compound	symmetry	theory	remark	result
trigonal Mg2Se5Sn4Te	No. 156	r²SCAN	-	cell volume V 314.5 Å³; number of atoms in the cell 12
Sr2Cu2O3	C2/m	r²SCAN	-	cell volume V 256.1 Å³; number of formula units Z 2; volume per atom 18.30 Å³
monoclinic HgIr2S5	No. 12	r²SCAN	-	cell volume V (32 atoms) 662.1 Å³; volume per atom 20.69 Å³
monoclinic Au2PdSb2Sn2	No. 12	GGA-PBEsol	-	cell volume V (Z = 2) 318.6 Å³; volume per atom 22.76 Å³
NaCl-type NNd	-	r²SCAN	-	cell volume V (8 atoms) 137.4 Å³
cubic AuCu	No. 221	GGA-PBEsol	-	cell volume V (Z = 1) 28.36 Å³
La2ZrTaGe2	Immm	HSE	-	cell volume V (12 atoms) 295.0 Å³
triclinic Ca3O12Si3V2	No. 2	r2SCAN+U	-	cell volume V (Z = 4) 880.0 Å³
cubic GaNi2O4	No. 227	GGA-PBEsol	-	cell volume V 545.4 Å³; number of atoms in the cell 56
monoclinic BiCsSe2	No. 14	r2SCAN+rVV10	-	cell volume V 583.2 Å³; number of formula units Z 4; volume per atom 36.45 Å³
MgYScPd3	I4/mmm	r²SCAN	-	cell volume V 443.0 Å³; number of formula units Z 4; volume per atom 18.46 Å³
orthorhombic BaFeO4Y	No. 62	r2SCAN+U	-	cell volume V (Z = 8) 770.6 Å³
rock-salt GeC	Fm-3m	r²SCAN	-	cell volume V 82.12 Å³; number of atoms in the cell 8
HfSiO4	P63mc	r²SCAN	doubtful	cell volume V (Z = 2) 275.4 Å³; volume per atom 22.95 Å³
orthorhombic Ba5GeIrPb	No. 69	r²SCAN	-	cell volume V (Z = 8) 2456 Å³
orthorhombic Cd2MgSSe2	No. 44	PET-MAD-S 1.6 (machine-learned potential)	-	cell volume V (12 atoms) 319.6 Å³; volume per atom 26.64 Å³
YTiF6	Fm-3m	r²SCAN	-	cell volume V 568.4 Å³; number of atoms in the cell 32
cubic O3SrTi	-	r²SCAN	-	cell volume V 59.80 Å³; number of atoms in the cell 5; volume per atom 11.96 Å³
monoclinic C5H11N	No. 14	r2SCAN+rVV10	-	cell volume V (68 atoms) 506.6 Å³
monoclinic FrRh5S8	No. 12	r²SCAN	-	cell volume V (Z = 2) 539.8 Å³
monoclinic Cl4W	No. 12	optB88-vdW	-	cell volume V 465.6 Å³; number of formula units Z 4; volume per atom 23.28 Å³
hexagonal CrGa3Sc2	No. 194	r²SCAN	-	cell volume V 206.4 Å³; number of formula units Z 2
LiAuGa2Te4	I-42m	r2SCAN+rVV10	-	cell volume V (16 atoms) 466.4 Å³
hexagonal Nb3PbS6	No. 193	r²SCAN	-	cell volume V (20 atoms) 439.8 Å³; volume per atom 21.99 Å³
hexagonal CaCsSb	No. 194	r2SCAN+rVV10	-	cell volume V (Z = 2) 269.5 Å³
orthorhombic CaNO2Ta	No. 62	r²SCAN	-	cell volume V (Z = 4) 243.4 Å³
rock-salt HfC	Fm-3m	GGA-PBEsol	-	cell volume V (8 atoms) 97.88 Å³
Pt5PdTe9S3	Cm	rev-vdW-DF2	-	cell volume V (Z = 2) 874.1 Å³; volume per atom 24.28 Å³
monoclinic FeK2O3	No. 15	r2SCAN+U	-	cell volume V (Z = 4) 366.2 Å³; volume per atom 15.26 Å³
rhombohedral NaRbSbTl	No. 160	r2SCAN+rVV10	-	cell volume V (hexagonal axes, Z = 3) 437.9 Å³
MgZnLa2Sn2	Immm	vdW-DF-C09	-	cell volume V 320.6 Å³; number of formula units Z 2; volume per atom 26.71 Å³
AgI	F-43m	SevenNet-0+D3(BJ) (machine-learned potential)	-	cell volume V 274.8 Å³; number of atoms in the cell 8